With r2SCAN+U, we obtain for CrRuO4 (I41md) an onset of interband transitions of 0.39 eV, a solar energy absorption of an opaque layer of 67 %, a daylight transmittance of a 10 nm film of 61 %, a hyperbolic window width of 0.00 eV and an average interband contribution to Im(ε) in the 800–2500 nm range of 10.